Simulation summary

[r2SCAN] Gd₂C in R3̄m: total magnetic moment = 15.50 μB/formula unit
[BLYP] Fe5Co in Cmmm: total magnetic moment = 13.66 μB/formula unit
[HSEsol] ZnMgP₄ in P4₁: total magnetic moment = 0.00 μB/formula unit
[PBE] HfRuSi in P-62m: total magnetic moment = 0.00 μB/formula unit
[r2SCAN] Al₄GdCa in F4̄3m: total magnetic moment = 0.00 μB/formula unit
[PBE+U] RbSbV₂O₇ in P2/c (remark: another spin order may be lower): total magnetic moment = 2.00 μB/formula unit
[r2SCAN] Pb₂AlHf₅ in I4/mcm: total magnetic moment = 0.00 μB/formula unit
[r2SCAN] V₂UO₆ in P3̄1m: total magnetic moment = 4.00 μB/formula unit
[r2SCAN] AgY₂C in P2₁/m: total magnetic moment = 0.74 μB/formula unit
[r2SCAN] Ca2LaRhO6 in P21/c: total magnetic moment = 2.0 μB/formula unit
[PBEsol+SOC] FeTlKRbO₄ in I4̄ (remark: not the ground state): total magnetic moment = 4.99 μB/formula unit
[r2SCAN+U] VRbO₂ in I4̄2d: total magnetic moment = 2.0 μB/formula unit
[r2SCAN] Mo5N6 in P63/mcm: total magnetic moment = 0.00 μB/formula unit
[r2SCAN] NbRbB₂O₆ in Pmn2₁: total magnetic moment = 0.00 μB/formula unit
[r2SCAN+rVV10] RbAg2CuTe2 in C2/m: total magnetic moment = 0.00 μB/formula unit
[LDA] Ba2FeNbO6 in P4/mmm (remark: not the ground state): total magnetic moment = 3.66 μB/formula unit
[r2SCAN] Cr₂LaSr₃O₈ in Amm2 (remark: other calculations of this phase find no net moment): total magnetic moment = 0.76 μB/formula unit
[r2SCAN] Ga₂Pd₅ in Pnma: total magnetic moment = 0.00 μB/formula unit
[r2SCAN] hexagonal Laves phase Be₂W: total magnetic moment = 0.00 μB/formula unit
[vdW-DF3-opt2] ThTe2I2 in C2/m: total magnetic moment = 0.00 μB/formula unit
[optPBE-vdW] GaTi₃Mg₂O₈ in R3̄m (remark: another spin order may be lower): total magnetic moment = 2.72 μB/formula unit
[PBE] Nb₂FeNaO₆ in P4/mmm (remark: another spin order may be lower): total magnetic moment = 3.23 μB/formula unit
[r2SCAN] BeCoP in Pnma: total magnetic moment = 0.00 μB/formula unit
[r2SCAN+rVV10] ThCCl in P-3m1: total magnetic moment = 0.00 μB/formula unit